First-principles data

1. CuAlxSc1−xO2 (x = 0.1) (R-3m), random alloy: DFT (r2SCAN) atomic volume 12.4 Å³ per atom
2. GdNiGe (Pnma): DFT (r2SCAN) avg. Bader charge (Gd) 1.50 e, avg. Bader charge (Ni) -0.61 e, avg. Bader charge (Ge) -0.89 e
3. CaLa3Pd12 (P4/mmm): DFT (r2SCAN) unscreened Drude plasma energy 3.96 eV, minimum Drude plasma frequency over polarization directions 3.79 eV, energy of the lowest plasmon mode 1.02 eV, width Δ(ħω) of the transparency band above the plasmon 0.00 eV, fraction of incident sunlight absorbed by an opaque specimen 54 %, visible light transmission (VLT) through a 10 nm film 21 %
4. Cs2Al2P2O9 (P-1): HISS theoretical largest eigenvalue gap in the neighborhood of the Fermi level 7.728 eV, theoretical E_gap (HOMO-LUMO) 7.728 eV
5. Ge/In0.625Al0.375P on GaAs(110): HSE06 + spin-orbit coupling (remark: this method failed a lab check: barrier for electrons) CBM of In0.625Al0.375P relative to Ge 0.206 eV
6. Ag3VSe2S2 (Cmm2), holes: r2SCAN + spin-orbit coupling (remark: The undoped crystal's own electrons and holes change the coefficient by 10 μV/K or more up to 10¹⁸ per cm³ at 600 K and up to 10¹⁹ at 900 K, and the second set's often at heavier doping and lower temperature too. Those values hang on the gap, and on giving electrons and holes the same relaxation time. r2SCAN usually makes a gap too narrow. HSE06 gives these bands a gap of 1.57 eV) highest power factor normalised by the relaxation time at 300 K with a Seebeck coefficient of magnitude no less than 100 microvolts per K 15 ×10¹⁰ W/(m K² s)
7. Y3Bi2Se (P-3m1): r2SCAN+rVV10 avg. Bader charge (Y) 1.70 e, avg. Bader charge (Bi) -1.73 e, avg. Bader charge (Se) -1.63 e
8. BaSrAs6 (Cm): HSE06 + spin-orbit coupling intrinsic S(300 K) along the σ_max axis 95 μV/K, intrinsic S(600 K) along the σ_max axis 59 μV/K, intrinsic S(900 K) along the σ_max axis 38 μV/K, intrinsic S at T = 300 K along the principal axis with the second-largest σ -36 μV/K, intrinsic S at T = 600 K along the principal axis with the second-largest σ -21 μV/K, intrinsic S at T = 900 K along the principal axis with the second-largest σ -12 μV/K
9. BaAl4S7 (Pmn21): DFT (r2SCAN) powder d_eff 2.65 pm/V, largest second-harmonic generation d coefficient for all-parallel polarisations 5.24 pm/V, nonlinear optical Miller delta δM 0.059 pm/V
10. CaSc3Ru2 (P4/mmm): DFT (r2SCAN) worst-axis resistivity scaling figure of merit ρ0 × λ 21.0 ×10⁻¹⁶ Ω m²
11. Ga4SnS7 (Pc), at 300 K: DFT (r2SCAN) wavenumber below which vibrational modes carry 50% of the heat current 29 cm^-1, wavenumber below which vibrational modes carry 90% of the heat current 121 cm^-1
12. BaAl2 (Fd-3m): DFT (r2SCAN) atomic volume 25.7 Å³ per atom
13. BaLaAgTeS2 (Cmcm), electrons: HSE06 + spin-orbit coupling peak thermoelectric power factor per relaxation time at 300 K 5.2 ×10¹⁰ W/(m K² s), peak thermoelectric power factor per relaxation time at 600 K 13 ×10¹⁰ W/(m K² s), peak thermoelectric power factor per relaxation time at 900 K 21 ×10¹⁰ W/(m K² s)
14. MnCo5Ni4 (Pmmm): PBEsol+DMFT largest paramagnetic-state d-shell local moment at long times 1.295 Bohr magnetons, largest equal-time local magnetic moment of any d shell 2.430 Bohr magnetons, quasiparticle mass renormalisation 2.318
15. barium hexafluorostannate (10-10) on top of beryllium selenide (100): r2SCAN+rVV10 with HSE06 band edges VBM of BaSnF6 relative to BeSe -5.83 eV, CBM of BaSnF6 relative to BeSe -1.41 eV
16. Mn3CrS6(10-10) surface (R-3), outermost layer Mn3CrS6, subsurface Mn3CrS6: DFT (r2SCAN) half the trace of the surface stress tensor (tensile positive) 0.2 N/m
17. Y2NiAu3Ga4 (P-4m2): DFT (r2SCAN) orbital-resolved DOS at EF for Y 4d (eV⁻¹ per Y atom) 0.81, orbital-resolved DOS at EF for Ni 3d (eV⁻¹ per Ni atom) 0.88, orbital-resolved DOS at EF for Au 5d (eV⁻¹ per Au atom) 0.11, orbital-resolved DOS at EF for Ga 4s (eV⁻¹ per Ga atom) 0.040, orbital-resolved DOS at EF for Ga 4p (eV⁻¹ per Ga atom) 0.40
18. ThCr2Si2-type SrPd2Sb2 (I4/mmm), (103) surface: r2SCAN+rVV10 specific surface energy 0.71 J/m2
19. BiRuTe (P21/c): DFT (r2SCAN) Bi RMS displacement per axis at 298 K 0.069 angstrom, Ru RMS displacement per axis at 298 K 0.060 angstrom, Te RMS displacement per axis at 298 K 0.066 angstrom
20. SrIr2Si2 (Fddd): DFT (r2SCAN) CIELAB lightness 64, a* 6, colour coordinate b* -3, C*ab 6
21. Ce2S3, (001) film, thickness t ≈ 8 Å: PBEsol+SOC electron work function 3.65 eV
22. Cs2GeP2 (Ibam), (100) in-plane biaxial strain of -3.6%: PET-MAD-S 1.6 (machine-learned potential) lowest zone-center optical phonon frequency (negative if imaginary) 46.41 cm^-1
23. NiPdAs (P-62m): DFT (r2SCAN) Im(ε) at 633 nm 19
24. BSb3N (P321), wavelength: 633, thickness: 10: r2SCAN, for the best-conducting or the mean polarisation (remark: above a zero of ε1 at 5.17 eV that is too damped to count) lowest plasmon resonance energy (max-conductivity or avg. polarization) 12.03 eV